DFT results

We ran HISS+SOC on Zr₂VZn [P4/mmm] and found that its theoretical electronic band gap is 0.00 eV.
We ran HSE06 on CaB₂C₂ [I4/mcm] and found that its theoretical electronic band gap is 1.01 eV.